Within r²SCAN, Cu₅Ge₂ (copper germanide) [R3m, no. 160] is found to have a formation energy relative to the convex hull of 88 meV atom⁻¹, an atomisation energy per atom of 3.80 eV/atom, a density of states at the Fermi energy of 0.30 per eV per atom, an unrenormalised electronic heat capacity coefficient of 4.90 mJ/(mol K²) and a density of 8.23 g/cm^3.
SrCu₆P₂ (strontium copper phosphide) [P4/mmm, no. 123] was studied in r²SCAN, where its constant-volume heat capacity at 50 K equals 71.1 J/(mol K), its constant-volume heat capacity at 100 K equals 142.2 J/(mol K), its constant-volume heat capacity at 200 K equals 194.4 J/(mol K), its constant-volume heat capacity at 298 K equals 209.7 J/(mol K), its constant-volume heat capacity at 600 K equals 220.5 J/(mol K) and its constant-volume heat capacity at 1000 K equals 223.2 J/(mol K).
Sr₂GeTeSe₅ [Cmc2₁, no. 36] was studied in r2SCAN+rVV10, where its formation energy relative to the convex hull equals 94 meV atom⁻¹, its atomisation energy per atom equals 3.76 eV/atom, its density of states at the Fermi energy equals 0.11 per eV per atom, its unrenormalised electronic heat capacity coefficient equals 2.25 mJ/(mol K²), its density equals 5.12 g/cm^3 and its formation energy per atom including spin-orbit coupling equals -1.094 eV/atom.
Within r²SCAN, HfTiB3 [Cmcm] is found to have a formation energy relative to the convex hull of 7 meV atom⁻¹, an atomisation energy per atom of 6.92 eV/atom, a density of states at the Fermi energy of 0.24 per eV per atom, an unrenormalised electronic heat capacity coefficient of 2.85 mJ/(mol K²), a density of 8.43 g/cm^3 and a formation energy per atom including spin-orbit coupling of -0.992 eV/atom.
AgInSe₂ (silver indium diselenide) [R3m, no. 160] (element: Ag) was studied in r2SCAN+rVV10, harmonic, where its ratio of the frequencies just above and just below the lowest phonon gap in r2SCAN (1 for a gapless spectrum) equals 1.11, its r2SCAN zero-point vibrational energy equals 20.6 meV atom⁻¹, its phonon entropy at 298 K calculated with r2SCAN equals 186.4 J/(mol K), its silver phonon band centre ω_av (r2SCAN) equals 60 1/cm, its silver mean force constant ⟨F⟩ calculated with r2SCAN equals 40 N/m and its square root of the one-axis MSD of silver atoms at 0 K calculated with the r²SCAN functional equals 0.0676 angstrom.
Ti₂N (dititanium nitride) [R3̄m, no. 166] (same cell size and shape as Mo₂N) was studied in PBEsol+DMFT, where its coefficient of the T-linear term in the electronic heat capacity equals 10.482 mJ/(mol K²).
Mg₄RuZn₃ intermetallic [P4/mmm, no. 123] was studied in PBEsol+DMFT, where its coefficient of the T-linear term in the electronic heat capacity equals 8.088 mJ/(mol K²).
FeCo₁₄Zn intermetallic [Amm2, no. 38] was studied in r²SCAN, where its formation energy relative to the convex hull equals 65 meV atom⁻¹, its atomisation energy per atom equals 4.49 eV/atom, its density of states at the Fermi energy equals 0.80 per eV per atom, its unrenormalised electronic heat capacity coefficient equals 30.1 mJ/(mol K²) and its density equals 8.97 g/cm^3.
Within r²SCAN, Al₆Cd₄O₁₂S [I4̄3m, no. 217] is found to have a phonon entropy at 50 K of 39 J/(mol K), a phonon entropy at 100 K of 129 J/(mol K), a phonon entropy at 200 K of 299 J/(mol K), a phonon entropy at 298 K of 444 J/(mol K), a phonon entropy at 600 K of 770 J/(mol K) and a phonon entropy at 1000 K of 1044 J/(mol K).
Within r²SCAN, Mg₆Pt₂Sn intermetallic [Immm, no. 71] is found to have a formation energy relative to the convex hull of 75 meV atom⁻¹, an atomisation energy per atom of 3.27 eV/atom, a density of states at the Fermi energy of 0.38 per eV per atom, an unrenormalised electronic heat capacity coefficient of 8.10 mJ/(mol K²), a density of 5.88 g/cm^3 and a formation energy per atom including spin-orbit coupling of -0.488 eV/atom.
Within harmonic phonons in HSE06 (as a correction to r2SCAN's), Sr2GaTaO6 [I4/m] is found to have a S_vib (298 K, HSE06) of 226 J/(mol K), a harmonic vibrational specific heat C_v at T = 298 K calculated with HSE06 of 200 J/(mol K), a first phononic band gap edge ratio ω_top/ω_bottom from HSE06 (1 when there is no gap) of 1.07, a highest Γ-point phonon frequency without LO-TO splitting (HSE06) of 864 1/cm, a HSE06 imaginary soft-mode frequency (most negative value, 0 if none) of 0 1/cm and a minimum Γ-point optical mode frequency with the HSE06 hybrid functional (imaginary modes negative) of 2 1/cm.
Within PBEsol+DMFT, the (100) facet of BaRuIrAs₂ (barium ruthenium iridium arsenide) [I4̄m2, no. 119] (6.1 Å slab) is found to have a coefficient of the T-linear term in the electronic heat capacity of 5.280 mJ/(mol K²).
MnI2Br5 [I4] was studied in r2SCAN+rVV10, where its formation energy relative to the convex hull equals 96 meV atom⁻¹, its atomisation energy per atom equals 2.13 eV/atom, its density of states at the Fermi energy equals 0.26 per eV per atom, its unrenormalised electronic heat capacity coefficient equals 4.88 mJ/(mol K²), its density equals 4.42 g/cm^3 and its formation energy per atom including spin-orbit coupling equals -0.413 eV/atom.
AlZr₄Se₈ (aluminum zirconium selenide) [F4̄3m, no. 216] was studied in r²SCAN, where its formation energy relative to the convex hull equals 25 meV atom⁻¹, its atomisation energy per atom equals 5.03 eV/atom, its density of states at the Fermi energy equals 0.38 per eV per atom, its unrenormalised electronic heat capacity coefficient equals 11.6 mJ/(mol K²) and its density equals 5.33 g/cm^3.
Within r²SCAN, Sr₂Mg₁₂Ag₇ intermetallic [P6̄, no. 174] is found to have a formation energy relative to the convex hull of 36 meV atom⁻¹, an atomisation energy per atom of 2.27 eV/atom, a density of states at the Fermi energy of 0.44 per eV per atom, an unrenormalised electronic heat capacity coefficient of 21.6 mJ/(mol K²) and a density of 4.28 g/cm^3.
Within r2SCAN+rVV10, La₆SnBi₂Te₃ (lanthanum tin bismuth telluride) [C2/m, no. 12] is found to have a formation energy relative to the convex hull of 9 meV atom⁻¹, an atomisation energy per atom of 5.00 eV/atom, a density of states at the Fermi energy of 0.38 per eV per atom, an unrenormalised electronic heat capacity coefficient of 10.8 mJ/(mol K²), a density of 6.92 g/cm^3 and a formation energy per atom including spin-orbit coupling of -1.542 eV/atom.
Within r2SCAN+rVV10, harmonic, at constant volume, CdSnS [P21/m] is found to have a harmonic phonon specific heat C_ph at 298 K using the r2SCAN functional of 72.3 J/(mol K).
Within r²SCAN, CeCu₄Al₈ intermetallic [I4/mmm, no. 139] is found to have a formation energy relative to the convex hull of 0.0 meV atom⁻¹, an atomisation energy per atom of 4.05 eV/atom, a density of states at the Fermi energy of 0.29 per eV per atom, an unrenormalised electronic heat capacity coefficient of 9.0 mJ/(mol K²) and a density of 5.10 g/cm^3.
Mn12Fe17 [I-43m] was studied in r²SCAN, where its formation energy relative to the convex hull equals 180 meV atom⁻¹, its atomisation energy per atom equals 3.89 eV/atom, its density of states at the Fermi energy equals 0.75 per eV per atom, its unrenormalised electronic heat capacity coefficient equals 51.6 mJ/(mol K²) and its density equals 7.44 g/cm^3.
Within r²SCAN, Cr2Ru3Rh4 [P-1] is found to have a formation energy relative to the convex hull of 70 meV atom⁻¹, an atomisation energy per atom of 5.32 eV/atom, a density of states at the Fermi energy of 0.88 per eV per atom, an unrenormalised electronic heat capacity coefficient of 18.72 mJ/(mol K²) and a density of 11.23 g/cm^3.
Fr₃Fe₂Cl₈ (francium iron chloride) [C2/m, no. 12] was studied in r2SCAN+U+rVV10, where its formation energy relative to the convex hull equals 47 meV atom⁻¹, its density of states at the Fermi energy equals 0.77 per eV per atom, its unrenormalised electronic heat capacity coefficient equals 23.5 mJ/(mol K²), its density equals 4.09 g/cm^3 and its formation energy per atom including spin-orbit coupling equals -1.676 eV/atom.
Within r²SCAN, double perovskite RuTbSr₂O₆ is found to have a constant-volume heat capacity at 50 K of 41 J/(mol K), a constant-volume heat capacity at 100 K of 100 J/(mol K), a constant-volume heat capacity at 200 K of 170 J/(mol K), a constant-volume heat capacity at 298 K of 203 J/(mol K), a constant-volume heat capacity at 600 K of 236 J/(mol K) and a constant-volume heat capacity at 1000 K of 244 J/(mol K).
Within PBEsol+DMFT, Fe6NO [R-3] is found to have a coefficient of the T-linear term in the electronic heat capacity of 151.36 mJ/(mol K²).
Within r²SCAN, ScNa₄SbO₆ [C2, no. 5] is found to have a constant-volume heat capacity at 50 K of 25 J/(mol K), a constant-volume heat capacity at 100 K of 91 J/(mol K), a constant-volume heat capacity at 200 K of 191 J/(mol K), a constant-volume heat capacity at 298 K of 239 J/(mol K), a constant-volume heat capacity at 600 K of 282 J/(mol K) and a constant-volume heat capacity at 1000 K of 293 J/(mol K).
Within r2SCAN+rVV10, Ba₃Pt₄Sb₄ (barium platinum antimonide) [Immm, no. 71] is found to have a formation energy relative to the convex hull of 39 meV atom⁻¹, an atomisation energy per atom of 4.80 eV/atom, a density of states at the Fermi energy of 0.32 per eV per atom, an unrenormalised electronic heat capacity coefficient of 8.4 mJ/(mol K²), a density of 9.40 g/cm^3 and a formation energy per atom including spin-orbit coupling of -0.923 eV/atom.
Sr₂Zn₃In₄Ga intermetallic [P4̄m2, no. 115] was studied in r²SCAN, where its formation energy relative to the convex hull equals 38 meV atom⁻¹, its atomisation energy per atom equals 2.43 eV/atom, its density of states at the Fermi energy equals 0.32 per eV per atom, its unrenormalised electronic heat capacity coefficient equals 7.6 mJ/(mol K²) and its density equals 6.23 g/cm^3.
Within r²SCAN, CuNO₃ (cuprous nitrate) [R3̄c, no. 167] is found to have a constant-volume heat capacity at 50 K of 21.5 J/(mol K), a constant-volume heat capacity at 100 K of 47.5 J/(mol K), a constant-volume heat capacity at 200 K of 71.0 J/(mol K), a constant-volume heat capacity at 298 K of 84.5 J/(mol K), a constant-volume heat capacity at 600 K of 107.0 J/(mol K) and a constant-volume heat capacity at 1000 K of 117.0 J/(mol K).
Within r²SCAN, NiAu₂Zn intermetallic [P4mm, no. 99] is found to have a formation energy relative to the convex hull of 50 meV atom⁻¹, an atomisation energy per atom of 3.33 eV/atom, a density of states at the Fermi energy of 0.42 per eV per atom, an unrenormalised electronic heat capacity coefficient of 3.96 mJ/(mol K²), a density of 14.69 g/cm^3 and a formation energy per atom including spin-orbit coupling of -0.098 eV/atom.
Nb₂VIn intermetallic [P4/mmm, no. 123] was studied in r²SCAN, where its formation energy relative to the convex hull equals 88 meV atom⁻¹, its atomisation energy per atom equals 5.01 eV/atom, its density of states at the Fermi energy equals 0.54 per eV per atom, its unrenormalised electronic heat capacity coefficient equals 5.08 mJ/(mol K²) and its density equals 8.24 g/cm^3.
Sr₂CuO₃ (distrontium copper trioxide) [Immm, no. 71] (+3% biaxial strain in (100), no Poisson relaxation) was studied in PBEsol+DMFT, where its coefficient of the T-linear term in the electronic heat capacity equals 2.640 mJ/(mol K²).
Within r²SCAN, TaPd₉Ga₂ intermetallic [P4/mmm, no. 123] is found to have a formation energy relative to the convex hull of 10 meV atom⁻¹, an atomisation energy per atom of 4.73 eV/atom, a density of states at the Fermi energy of 0.37 per eV per atom, an unrenormalised electronic heat capacity coefficient of 10.4 mJ/(mol K²), a density of 11.9 g/cm^3 and a formation energy per atom including spin-orbit coupling of -0.512 eV/atom.
CaLa₂ZrSe₆ (calcium lanthanum zirconium selenide) [P2₁/c, no. 14] was studied in PET-MAD, harmonic, at constant volume, on a structure that the potential relaxed and DFT didn't, where its harmonic heat capacity at 298 K by a learned potential equals 240 J/(mol K).